Mn5Ta (space group P-62m) by SevenNet-0 (machine-learned potential) → E_f -0.03 eV per atom
LuIn2Ga2N5 (space group Imm2) by PET-MAD-S 1.6+D3(BJ) (machine-learned potential) → E_f -0.64 eV per atom
Pd₃PtSe₈ (space group C2/m, monoclinic) by LDA (remark: doubtful: it includes the strain energy of another functional's geometry) → E_f -0.36 eV per atom
KBiI₃O₁₀H (space group P1̄, triclinic) by r2SCAN → E_f -0.76 eV per atom
Ga₁₆Co₃ (space group Ccce, orthorhombic) by r2SCAN → E_f -0.10 eV per atom
NpBr₄F (space group I4/m, tetragonal) by r²SCAN+rVV10 → E_f -1.77 eV per atom
Zn₂Hg₃CdTe₆ (space group P3m1, trigonal) by PET-MAD-S 1.6 (machine-learned potential) → E_f -0.38 eV per atom
pilsenite (Bi₄Te₃) by rev-vdW-DF2 → E_f -0.17 eV per atom
Ga₂P₂SnO₈ (space group P3̄, trigonal) by rev-vdW-DF2 → E_f -1.86 eV per atom
Cr₂MgF₁₂ (space group P1̄, triclinic) by r²SCAN+U+rVV10 → E_f -2.60 eV per atom
La₈Ge₅Si (space group I4̄, tetragonal) by r2SCAN → E_f -0.94 eV per atom
Cu₄O₉As₂ (space group P1̄, triclinic) by r2SCAN → E_f -1.02 eV per atom
BiZnMg₁₄ (space group Amm2, orthorhombic) by r2SCAN → E_f 0.00 eV per atom
Ga₂Cu₂ZrHf (space group Pmc2₁, orthorhombic) by r2SCAN → E_f -0.47 eV per atom
CsSbSiS₄ (space group P2₁/m, monoclinic) by r²SCAN+rVV10 → E_f -0.88 eV per atom
HfGeSeTe₃ (space group Cmc2₁, orthorhombic) by r²SCAN+D3(BJ) → E_f -0.64 eV per atom
Ta2WRu (space group Fm-3m) by r2SCAN → E_f -0.32 eV per atom
SnPb₂Cl₆ (space group R3̄m, rhombohedral) by r²SCAN+rVV10 → E_f -1.29 eV per atom
Al₂SiN₃ (space group Pnnm, orthorhombic) by r2SCAN → E_f -1.30 eV per atom
C17H15N7O (space group P-1) by r²SCAN+rVV10 → E_f -0.01 eV per atom
Ga₇P₂As₃Sb₂ (space group R3m, rhombohedral) by PBEsol → E_f -0.24 eV per atom
ZrLa₂S₅ (space group Pnma, orthorhombic) by vdW-DF2 → E_f -2.18 eV per atom
Au₁₃Mg₃ (space group P4mm, tetragonal) by r2SCAN → E_f -0.31 eV per atom
DyAg(C₂O₄)(SO₄)·H₂O (space group C2/m, monoclinic) by r²SCAN+rVV10 → E_f -1.69 eV per atom